Mg4In2Ga3 (C2/m) was studied in r²SCAN, where its conventional cell volume equals 368.5 Å³ and its number of formula units Z equals 2.
Al2AsSb (R3m) was studied in r²SCAN, where its unit cell volume (hexagonal axes) equals 313.5 Å³ and its number of formula units Z equals 3.
Ta5In3 (Cmmm) was studied in PET-OMat-S (machine-learned potential), where its cell volume V (16 atoms) equals 308.7 Å³ and its volume per atom equals 19.29 Å³.
SbTe2 (P3m1) was studied in r²SCAN+D4, where its unit cell volume equals 598.1 Å³, its number of formula units Z equals 6 and its volume per atom equals 33.23 Å³.
Within r²SCAN, AlSiO3 (P-31m) is found to have a cell volume of 107.3 Å³ and a number of formula units Z of 2.
Zn3Ge3P4Br4 (Imm2) was studied in PBE, where its unit cell volume (Z = 2) equals 689.5 Å³ and its volume per atom equals 24.63 Å³.
HfCuCd (P4/nmm) was studied in AM05, where its cell volume V equals 108.8 Å³ and its number of atoms in the cell equals 6.
Within PBEsol, SrCuGa6 (P4/mmm) is found to have a unit cell volume (Z = 1) of 148.6 Å³.
Within r²SCAN+rVV10, GeMoO5 (P21/c) is found to have a unit cell volume of 600.9 Å³ and a number of formula units Z of 8.
perovskite-type SmRh3B was studied in PBEsol+U, where its unit-cell volume equals 73.53 Å³, its number of atoms in the cell equals 5 and its volume per atom equals 14.71 Å³.
Within r²SCAN, SmTaO4 (C2/c) is found to have a volume of the conventional unit cell of 308.6 Å³ and a number of atoms in the cell of 24.
Within PET-OMat-S (machine-learned potential), ZnGeP2 (Aem2) is found to have a volume of the conventional unit cell of 658.4 Å³ and a number of atoms in the cell of 32.
Within r²SCAN, Al2Ga6P2Sb5As (Cm) is found to have a unit cell volume of 828.4 Å³ and a number of formula units Z of 2.
In2Ga2P3Sb (Cmm2) was studied in PBEsol, where its cell volume equals 395.0 Å³ and its number of formula units Z equals 2.
AlCu3 (R-3m) was studied in EAM (force field), where its volume of the conventional unit cell (hexagonal axes, Z = 3) equals 159.1 Å³.
Within r²SCAN, CaLa3Pt2Si2 (P1) is found to have a cell volume of 407.5 Å³ and a number of formula units Z of 2.